First-principles data

Formula  Space group  Theory  Result
PdZrSe2S2  R-3m  r²SCAN+rVV10  unit cell volume (hexagonal axes) 410.9 Å³; number of formula units Z 3
LiLuOF2  Pnma  r²SCAN  unit cell volume (Z = 4) 235.2 Å³
CdHgTe2  P-4m2  AM05  unit cell volume 139.5 Å³; number of formula units Z 1; volume per atom 34.88 Å³
tetragonal zircon BiVO4  -  r²SCAN  unit cell volume (Z = 4) 343.6 Å³
NiTi2O5  Cmcm  r²SCAN  unit cell volume (Z = 4) 359.0 Å³
Hg5ZnSe5Te  P3  PBEsol  unit cell volume (Z = 1) 343.1 Å³; volume per atom 28.59 Å³
BiMoO4  Cmcm  HSE06  unit cell volume 322.8 Å³; number of formula units Z 4
Cs2Cu3Se4  Ibam  r²SCAN  unit cell volume (36 atoms) 963.0 Å³
HfZr5Ni3  Fmmm  r²SCAN  unit cell volume 1309 Å³; number of atoms in the cell 72
CaAlSnH  P3m1  r²SCAN  unit cell volume 82.68 Å³; number of atoms in the cell 4
Zr4NiCu3  P4/mmm  r²SCAN  unit cell volume (8 atoms) 135.9 Å³
MgZrSb  P4/nmm  SevenNet-0 (machine-learned potential)  unit cell volume (Z = 2) 144.4 Å³